First-principles data

| Formula | Space group | Method | Result |
|---|---|---|---|
| Br6RuTl3 | P21/c | r²SCAN+rVV10 | sizes of spin moments (with spin-orbit coupling, Ru) 0.73 μB; net spin moment (with spin-orbit coupling) 0.99 μB per formula unit |
| CoK2O4Pb | I-4 | r²SCAN+U | sizes of spin moments (with spin-orbit coupling, Co) 2.48 μB; net spin moment (with spin-orbit coupling) 3.00 μB per formula unit |
| MoNiPt6 | P4/mmm | r2SCAN | sizes of spin moments (with spin-orbit coupling, Mo) 0.23 μB; sizes of spin moments (with spin-orbit coupling, Ni) 1.01 μB; net spin moment (with spin-orbit coupling) 0.26 μB per formula unit |
| Ac2LiO6W | P21/c | r²SCAN+U | sizes of spin moments (with spin-orbit coupling, W) 0.42 μB |